PdS (palladium sulfide) (space group #194)
functional: MACE-MPA-0 (machine-learned potential)
unit cell volume (4 atoms): 66.77 Å³

La-Pd-Ni-Zn compound LaPdNiZn (space group #160)
functional: vdW-DF3-opt1
cell volume V (hexagonal axes, 12 atoms): 225.4 Å³

Be6TeSe5 (space group Cm)
functional: PBE
cell volume (Z = 2): 438.5 Å³

SnVAsO6 (space group P312)
functional: HSE06
remark: not the ground state
unit cell volume (9 atoms): 92.61 Å³